Calculated properties

- triclinic KHTeO3 (space group P-1): r2SCAN energy above hull (E_hull) 9 meV/atom, cohesive energy (E_coh) 3.70 eV/atom, mass density 3.57 g cm⁻³, formation energy per atom including spin-orbit coupling -1.358 eV/atom
- monoclinic C8H7BrO2 (space group P2_1): r²SCAN+rVV10 energy above hull (E_hull) 235 meV/atom, cohesive energy (E_coh) 4.95 eV/atom, mass density 1.94 g cm⁻³